First-principles data

We ran PBEsol on MnVF6 (R-3) and found that its frequency of the lowest Γ-point optical mode (negative values denote imaginary frequencies) is 103.2 cm^-1.
When Au2 Ba1 In5 (C2/m) is calculated with r2SCAN, the Ba 5d projected DOS at the Fermi level (states/eV per Ba atom) is 0.35, the Au 5d projected DOS at the Fermi level (states/eV per Au atom) is 0.086, the In 5s projected DOS at the Fermi level (states/eV per In atom) is 0.11 and the In 5p projected DOS at the Fermi level (states/eV per In atom) is 0.28.
When TlCdBrCl2 (Cmcm) is calculated with r2SCAN+rVV10, the hull distance is 84 meV atom⁻¹, the cohesive energy is 2.74 eV per atom, the theoretical density is 5.32 g cm⁻³ and the ΔH_f (incl. SOC) is -1.141 eV per atom.
We ran r2SCAN on Ba2IrAuZn6 (Fm-3m) and found that its optical absorption per unit volume of a small spherical particle in water between 400 and 700 nm is 9.8 μm²/μm³ and its optical absorption per unit volume of a small spherical particle in water between 700 and 1350 nm is 6.3 μm²/μm³.
We ran r2SCAN+U and HSE06 on Ca1 F6 In1 V1 (P312) and found that its second-order elastic constant C11 is 65.8 GPa, its second-order elastic constant C12 is 47.3 GPa, its second-order elastic constant C13 is 23.2 GPa, its second-order elastic constant C33 is 27.2 GPa, its second-order elastic constant C44 is 9.6 GPa and its second-order elastic constant C15 is 3.1 GPa.
We ran r2SCAN+rVV10 shifted to the HSE06 gap on Ag3 Cl4 Cs1 (Cmmm) and found that its theoretical offset of the absorption onset above the band gap is 1.11 eV, its direct absorption onset at α = 10 μm⁻¹ is 4.81 eV, its direct-transition absorption coefficient α(589 nm) is 0.00 per μm and its theoretical maximum power conversion efficiency of a 0.5 μm thick solar cell from direct absorption is 1.4 %.
When Mo1 Nb2 Rh9 (P4/mmm) is calculated with r2SCAN (remark: metallic, and in good metals electrons carry most of the heat), the Pugh's ratio B/G is 1.74, the longitudinal elastic wave velocity (v_l) is 6.51 km/s, the S-wave velocity V_S is 3.71 km/s, the average elastic wave velocity v_m is 4.12 km/s, the Debye temperature T_D is 505 K and the κ_L,min is 1.3 W/m-K.
We ran SevenNet-l3i5 (machine-learned potential) on BaCeFe2O6 (P4/mmm) and found that its mean atomic volume is 12.5 Å3/atom.
When KPSe2S (Immm) is calculated with r2SCAN+rVV10, the effective mass of holes in the a direction is 0.33 m_e, the hole effective mass along [001] is 1.8 m_e and the effective mass of holes in the b direction is 11 m_e.
We ran r2SCAN on a (100)-oriented film of Ba2 Se4 Ti1 (film thickness ~7 Å, plane indexed on the ordered lattice, Te replacing the outermost Se atoms) (remark: doubtful: the smearing may have much effect on the result) and found that its maximum local spin moment is 0.280 μ_B.
When C17H13FN2OS (P-1) is calculated with r2SCAN+rVV10, the N 2p PDOS per atom integrated over occupied states is 3.4, the occupied N 2p band centre relative to the VBM is -6.44 eV, the S 3p PDOS per atom integrated over occupied states is 4.4, the occupied S 3p band centre relative to the VBM is -1.78 eV, the F 2p PDOS per atom integrated over occupied states is 5.3 and the occupied F 2p band centre relative to the VBM is -6.18 eV.
We ran PET-OMat-S (machine-learned potential) on Al2 Ga1 Hf3 Ni1 Pd2 (Amm2) and found that its bulk elastic modulus is 135 GPa.
When Pb1 Pu2 S6 Tl3 (C2/m) is calculated with r2SCAN+rVV10, the abs(m_spin) on Pu (SOC) is 4.20 μ_B and the net spin magnetic moment including spin–orbit interaction is 8.69 μB per formula unit.
When RbTl2ScBr6 (R-3) is calculated with r2SCAN+rVV10, the principal EFG component V_zz at the Rb site is 3.66 ×10²¹ V/m², the EFG asymmetry parameter η at the Rb site is 0.00, the abs(C_Q) for Rb is 11.8 MHz, the frequency of the uppermost Rb NQR line is 5.91 MHz, the principal EFG component V_zz at the Tl site is 1.80 ×10²¹ V/m² and the EFG asymmetry parameter η at the Tl site is 0.00.
We ran r2SCAN on Mo4 Ta5 V1 (P4/mmm) and found that its d ln M/d ln V is 4.87 and its bulk modulus under hydrostatic loading is 209 GPa.
We ran r2SCAN+U on monazite-type CeAsO4 and found that its electron effective mass for density of states calculations is 34 m_e, its effective density of states in the conduction band at 300 K is 5e+21 per cm³, its separation between the lowest conduction band and the next one of the same spin is 0.00 eV, its ΔE from CBM to opposite-spin CBM is 0.58 eV, its valence band DOS mass is 26 m_e and its effective valence band density of states (300 K) is 3.3e+21 per cm³.
We ran r2SCAN on Po2 Rb1 Sc1(10-14) surface (R-3m) and found that its surface ionization potential is 4.20 eV.
When N on O's site in ZnInGaO4 (R3m) (site 3a at 0 0 0.1, in the growth that favours it most) is calculated with r2SCAN with HSE06 band edges, the ΔH_f (E_F = E_VBM + E_g/2) is 2.06 eV.
When Ge1 O3 Sn1 (R-3) is calculated with r2SCAN+rVV10, the second-order elastic constant C15 is -6.0 GPa.
We ran HSE06 with spin–orbit coupling on p-type carriers in cubic KCdF3 and found that its (S²σ/τ)_max at T = 300 K is 35 ×10¹⁰ W/(m K² s), its (S²σ/τ)_max at T = 600 K is 65 ×10¹⁰ W/(m K² s) and its (S²σ/τ)_max at T = 900 K is 90 ×10¹⁰ W/(m K² s).
We ran r2SCAN on Fe2AlB2 MAB phase and found that its root-mean-square displacement of Fe along one axis at 0 K is 0.036 Å, its root-mean-square displacement of Al along one axis at 0 K is 0.046 Å and its root-mean-square displacement of B along one axis at 0 K is 0.053 Å.
When RbPb2NpI8 (P2/m) is calculated with r2SCAN+U, the hull distance is 56 meV atom⁻¹ and the theoretical density is 5.08 g cm⁻³.
We ran r2SCAN on FeCr2SeS3 (Cm) (at 600 K) and found that its intragranular κ_lat along the a axis (grain size 100 nm) is 0.90 W/m-K, its phonon thermal conductivity in the b direction inside one 100 nm grain is 1.7 W/m-K and its lattice contribution to the thermal conductivity along c within one grain of size 100 nm is 1.4 W/m-K.
We ran r2SCAN on La2FePdSi4 (Amm2) and found that its formation energy is -0.74 eV per atom.